Computed values

ScNiAuIn (F-43m)
functional: r²SCAN
abs. cross section per particle volume (small sphere in water, 400–700 nm): 21 μm²/μm³
abs. cross section per particle volume (small sphere in water, 700–1350 nm): 6.2 μm²/μm³

PdAu (Pmma)
functional: r²SCAN
abs. cross section per particle volume (small sphere in water, 400–700 nm): 19 μm²/μm³
abs. cross section per particle volume (small sphere in water, 700–1350 nm): 5.2 μm²/μm³

Pt2RhSn (P4/mmm)
functional: r²SCAN
abs. cross section per particle volume (small sphere in water, 400–700 nm): 10 μm²/μm³
abs. cross section per particle volume (small sphere in water, 700–1350 nm): 2.2 μm²/μm³

TaRh5Zn4 (P4/mmm)
functional: r²SCAN
abs. cross section per particle volume (small sphere in water, 400–700 nm): 15 μm²/μm³
abs. cross section per particle volume (small sphere in water, 700–1350 nm): 5.9 μm²/μm³

La3Pd8Cu (R3m)
functional: r²SCAN
abs. cross section per particle volume (small sphere in water, 400–700 nm): 14 μm²/μm³
abs. cross section per particle volume (small sphere in water, 700–1350 nm): 4.4 μm²/μm³

YMgPd4Ga2 (P4/mmm)
functional: r²SCAN
abs. cross section per particle volume (small sphere in water, 400–700 nm): 25 μm²/μm³
abs. cross section per particle volume (small sphere in water, 700–1350 nm): 7.5 μm²/μm³

Y4ZnInAl2 (R-3m)
functional: r²SCAN
abs. cross section per particle volume (small sphere in water, 400–700 nm): 13 μm²/μm³
abs. cross section per particle volume (small sphere in water, 700–1350 nm): 2.9 μm²/μm³

YHf2Rh2 (I4/mmm)
functional: r²SCAN
abs. cross section per particle volume (small sphere in water, 400–700 nm): 15 μm²/μm³
abs. cross section per particle volume (small sphere in water, 700–1350 nm): 5.9 μm²/μm³

SrMg6Sn2 (P4/mmm)
functional: r²SCAN
abs. cross section per particle volume (small sphere in water, 400–700 nm): 13 μm²/μm³
abs. cross section per particle volume (small sphere in water, 700–1350 nm): 4.1 μm²/μm³

Ba3IrC4 (C2/m)
functional: r²SCAN
abs. cross section per particle volume (small sphere in water, 400–700 nm): 17 μm²/μm³
abs. cross section per particle volume (small sphere in water, 700–1350 nm): 3.9 μm²/μm³

ordered In0.5Ga1.5Sn (Cmmm)
functional: r²SCAN
abs. cross section per particle volume (small sphere in water, 400–700 nm): 3.3 μm²/μm³
abs. cross section per particle volume (small sphere in water, 700–1350 nm): 0.91 μm²/μm³

Mn2NiZn (P4mm)
functional: r²SCAN
abs. cross section per particle volume (small sphere in water, 400–700 nm): 11 μm²/μm³
abs. cross section per particle volume (small sphere in water, 700–1350 nm): 5.7 μm²/μm³